First-principles data

Calculations on orthorhombic LaRu2GaC (Cmcm, #63) with r²SCAN yield a unit-cell volume (Z = 4) of 334.8 Å³. With r²SCAN+rVV10, we obtain for triclinic K2Fe2SeS3 (P1, #1) a unit-cell volume (8 atoms) of 199.2 Å³. Calculations on C14 YOs2 with GGA-PBEsol yield a unit-cell volume of 210.3 Å³, a number of formula units Z of 4 and a volume per atom of 17.52 Å³. With MS2, we obtain for perovskite potassium nickel trifluoride a unit-cell volume (5 atoms) of 64.30 Å³. With PET-OMat-S (machine-learned potential), we obtain for rhombohedral LiSmSe2 (R-3m, #166) a unit-cell volume (hexagonal axes, 12 atoms) of 292.4 Å³. Calculations on monoclinic Ra2N2(CN2) (C2/m, #12) with r²SCAN yield a unit-cell volume (14 atoms) of 296.4 Å³. Calculations on Ir (iridium) with r²SCAN-L yield a unit-cell volume of 58.18 Å³ and a number of atoms in the cell of 4. With r²SCAN, we obtain for monoclinic CoNiGe2 (P21/m, #11) a unit-cell volume of 101.6 Å³ and a number of formula units Z of 2. With r²SCAN+rVV10, we obtain for tetragonal ZnGa4TcTe8 (P-4, #81) a unit-cell volume of 429.5 Å³ and a number of atoms in the cell of 14. Calculations on BeGeAsP (Cc) with r²SCAN yield a unit-cell volume of 297.9 Å³ and a number of formula units Z of 4. With GGA-PBE, we obtain for gahnite (zinc aluminate) a unit-cell volume (Z = 8) of 546.8 Å³. Calculations on monoclinic Ba5SrS2Se4 (C2/m, #12) with GGA-PBEsol yield a unit-cell volume (Z = 2) of 793.3 Å³ and a volume per atom of 33.06 Å³. Calculations on orthorhombic VWO5 (Pnma, #62) with PBE+U yield a unit-cell volume of 469.3 Å³ and a number of atoms in the cell of 28. With HSE06+D3, we obtain for trigonal CuI (copper(I) iodide) (P3m1, #156) a unit-cell volume (12 atoms) of 304.0 Å³. With DFT-LDA, we obtain for monoclinic SrPbBr4 (P2/m, #10) a unit-cell volume of 191.4 Å³ and a number of atoms in the cell of 6. Calculations on orthorhombic CaZn2 (Imma, #74) with r²SCAN+rVV10 yield a unit-cell volume of 243.5 Å³ and a number of formula units Z of 4. With r²SCAN+rVV10, we obtain for tetragonal VCr7 (I4/mmm, #139) a unit-cell volume of 183.0 Å³, a number of atoms in the cell of 16 and a volume per atom of 11.44 Å³. Calculations on CoAl2O4 (Fd-3m) with HSE yield a unit-cell volume of 530.3 Å³ and a number of atoms in the cell of 56. With GGA-PBE, we obtain for orthorhombic TaW2BP2 (Amm2, #38) a unit-cell volume of 325.9 Å³ and a number of atoms in the cell of 24. With DFT-LDA, we obtain for hcp scandium (P63/mmc, #194) (remark: doubtful) a unit-cell volume (2 atoms) of 45.08 Å³ and a volume per atom of 22.54 Å³. With SevenNet-l3i5 (machine-learned potential), we obtain for monoclinic GeSiO4 (C2, #5) a unit-cell volume of 415.3 Å³ and a number of atoms in the cell of 24. Calculations on CsCuCl2Br (Cmcm) with PET-OMat-S (machine-learned potential) yield a unit-cell volume (20 atoms) of 617.5 Å³ and a volume per atom of 30.87 Å³. Calculations on hexagonal LuSiB (P-6m2, #187) with r²SCAN yield a unit-cell volume of 41.97 Å³, a number of formula units Z of 1 and a volume per atom of 13.99 Å³. With r²SCAN+rVV10, we obtain for rhombohedral Mn4Rh5Ge (R-3m, #166) a unit-cell volume (hexagonal axes) of 412.8 Å³, a number of formula units Z of 3 and a volume per atom of 13.76 Å³. With r²SCAN, we obtain for Sc7Ni2Te2 (Imm2) a unit-cell volume (22 atoms) of 473.9 Å³ and a volume per atom of 21.54 Å³. With r²SCAN+rVV10, we obtain for tetragonal Ni4AgZn4Al (P4/mmm, #123) a unit-cell volume of 122.6 Å³, a number of atoms in the cell of 10 and a volume per atom of 12.26 Å³. Calculations on trigonal TiSnS3Te (P3m1, #156) with rVV10 yield a unit-cell volume of 143.6 Å³ and a number of formula units Z of 1. Calculations on NbIrSi (Pnma) with GGA-PBEsol yield a unit-cell volume (Z = 4) of 175.6 Å³ and a volume per atom of 14.63 Å³. With DFT-LDA, we obtain for tetragonal Y2NiIn (P4/mmm, #123) a unit-cell volume of 85.15 Å³ and a number of atoms in the cell of 4. Calculations on rhombohedral Li4OsH6 (R-3c, #167) with r²SCAN yield a unit-cell volume (hexagonal axes, Z = 6) of 596.0 Å³. Calculations on tetragonal CsRhF4 (I4/mcm, #140) with r²SCAN yield a unit-cell volume of 395.8 Å³ and a number of formula units Z of 4. Calculations on fcc indium with TPSS yield a unit-cell volume (4 atoms) of 104.4 Å³.